DFT results

At the DFT-r2SCAN level, Sb2Te2Se (Immm, no. 71) shows a conventional cell volume of 317.1 Å³ and a number of atoms in the cell of 10.
At the DFT-r2SCAN level, SnB2TiSe6 (R-3) shows a volume of the conventional unit cell (hexagonal axes, Z = 3) of 703.5 Å³.
At the PET-OMat-S (machine-learned potential) level, RbTlIn2Cl4 (P2/m) shows a cell volume V (Z = 1) of 279.7 Å³.
At the DFT-PBE level, Fe3Co2NiSn6 (Cmmm, no. 65) shows a cell volume V (24 atoms) of 426.2 Å³.
According to DFT-PBEsol, β-plumbic oxide has a unit cell volume of 84.85 Å³, a number of atoms in the cell of 6 and a volume per atom of 14.14 Å³.
According to vdW-DF3-opt1, ordered Cs2As0.5P2.5 (Cm, no. 8) has a unit-cell volume (20 atoms) of 696.9 Å³.
At the r²SCAN+rVV10 level, B5Se2S3 (R-3m) shows a unit-cell volume (hexagonal axes) of 883.8 Å³ and a number of formula units Z of 6.
According to DFT-r2SCAN, Au3Ag2In (P-6m2) has a conventional cell volume (6 atoms) of 110.1 Å³.
According to DFT (LDA), InSbTe2 (C2/m, no. 12) has a unit cell volume of 241.7 Å³ and a number of atoms in the cell of 8.
According to r²SCAN+rVV10, Sr2Sn (Pnma, no. 62) has a unit cell volume (Z = 4) of 451.2 Å³.
At the DFT-r2SCAN level, La3LuSe6 (Pnnm, no. 58) shows a unit cell volume (40 atoms) of 1098 Å³ and a volume per atom of 27.46 Å³.
According to PET-OMat-S (machine-learned potential), GeSi5 (I-4m2, no. 119) has a volume of the unit cell of 250.6 Å³, a number of formula units Z of 2 and a volume per atom of 20.89 Å³.